Calculated properties

- tetragonal ordered CoNiGe$_{0.5}$Si$_{0.5}$ (P4mm, #99): PBEsol+DMFT electronic specific heat coefficient C$_{el}$/T 12.036 mJ/(mol K²)
- orthorhombic Ca$_{2}$LaPt$_{2}$PdPb$_{3}$ (Amm2, #38): PBEsol+DMFT electronic specific heat coefficient C$_{el}$/T 12.096 mJ/(mol K²)